{"formula": "K2AuP", "sg": "Cmcm", "case": "substitutional sulfur on the phosphorus site", "xc": "DD-RSH-CAM", "transition level above valence band (+1/0) [eV]": 1.91, "transition level below conduction band (+1/0) [eV]": 0.04}
{"formula": "Sr2GaAlSe5", "sg": "Cmc21", "case": "vacant aluminum site", "xc": "r2SCAN+rVV10 with HSE06 band edges", "remark": "further charges may be stable", "transition level above valence band (+2/+1) [eV]": 0.06, "transition level below conduction band (+2/+1) [eV]": 2.21, "transition level above valence band (+1/-2) [eV]": 0.99, "transition level below conduction band (+1/-2) [eV]": 1.28, "transition level above valence band (-2/-3) [eV]": 1.32, "transition level below conduction band (-2/-3) [eV]": 0.94}
{"formula": "Ga4AsP3", "sg": "P-43m", "case": "vacant arsenic site", "xc": "r2SCAN with HSE06 band edges", "remark": "further charges may be stable", "transition level above valence band (+3/+1) [eV]": 0.07, "transition level below conduction band (+3/+1) [eV]": 1.87, "transition level above valence band (+1/-1) [eV]": 0.86, "transition level below conduction band (+1/-1) [eV]": 1.08, "transition level above valence band (-1/-3) [eV]": 1.86, "transition level below conduction band (-1/-3) [eV]": 0.08}
{"formula": "LaS2", "sg": "Pnma", "case": "vacant lanthanum site", "xc": "hybrid DFT (HSE06)", "remark": "further charges may be stable", "transition level above valence band (0/-2) [eV]": 0.25, "transition level below conduction band (0/-2) [eV]": 1.06, "transition level above valence band (-2/-3) [eV]": 0.63, "transition level below conduction band (-2/-3) [eV]": 0.67}
{"formula": "YSi3N5", "sg": "P212121", "case": "silicon self-interstitial", "xc": "r2SCAN with HSE06 band edges", "transition level above valence band (+4/+2) [eV]": 1.86, "transition level below conduction band (+4/+2) [eV]": 3.29, "transition level above valence band (+2/+1) [eV]": 2.51, "transition level below conduction band (+2/+1) [eV]": 2.63, "transition level above valence band (+1/0) [eV]": 3.22, "transition level below conduction band (+1/0) [eV]": 1.93}